Simulation summary

Calculations on triclinic C16H10Br2F4N6O2 (P-1) with r2SCAN+rVV10 yield an elastic constant (C11) of 23.4 GPa, an elastic constant (C12) of 8.6 GPa, an elastic constant (C13) of 20.4 GPa, an elastic constant (C22) of 25.8 GPa, an elastic constant (C23) of 7.6 GPa and an elastic constant (C33) of 24.6 GPa. With r2SCAN+rVV10, we obtain for triclinic YPSe4 (P-1) an elastic constant (C45) of 0.9 GPa, an elastic constant (C46) of -2.3 GPa and an elastic constant (C56) of 2.5 GPa. With r2SCAN meta-GGA, we obtain for tetragonal InMn2Ti3 (P4/mmm) an elastic constant (C11) of 309 GPa, an elastic constant (C12) of 70.4 GPa, an elastic constant (C13) of 104 GPa, an elastic constant (C33) of 208 GPa, an elastic constant (C44) of 62.3 GPa and an elastic constant (C66) of 75.4 GPa. With r2SCAN+rVV10, we obtain for monoclinic C7H8KNO3 (P21/c) an elastic constant (C11) of 36.2 GPa, an elastic constant (C12) of 7.6 GPa, an elastic constant (C13) of 8.8 GPa, an elastic constant (C22) of 25.8 GPa, an elastic constant (C23) of 15.7 GPa and an elastic constant (C33) of 22.2 GPa. Calculations on Y6GaTe3S2 (C2/m) with r2SCAN+rVV10 yield an elastic constant (C44) of 61.3 GPa, an elastic constant (C55) of 61.6 GPa, an elastic constant (C66) of 46.1 GPa, an elastic constant (C15) of -22.6 GPa, an elastic constant (C25) of 22.5 GPa and an elastic constant (C35) of 0.0 GPa. With r2SCAN meta-GGA, we obtain for cubic Pt2Y (Fd-3m) an elastic constant (C11) of 260 GPa, an elastic constant (C12) of 138 GPa and an elastic constant (C44) of 96.9 GPa. Calculations on tetragonal Sn2PdBaSi (I4mm) with r2SCAN meta-GGA yield an elastic constant (C11) of 110 GPa, an elastic constant (C12) of 44.1 GPa, an elastic constant (C13) of 50.3 GPa, an elastic constant (C33) of 112 GPa, an elastic constant (C44) of 42.4 GPa and an elastic constant (C66) of 36.3 GPa. With r2SCAN meta-GGA, we obtain for rhombohedral TaCu3Se3S (R3m) an elastic constant (C11) of 74.1 GPa, an elastic constant (C12) of 22.3 GPa, an elastic constant (C13) of 24.6 GPa, an elastic constant (C33) of 63.0 GPa, an elastic constant (C44) of 28.7 GPa and an elastic constant (C14) of 6.6 GPa.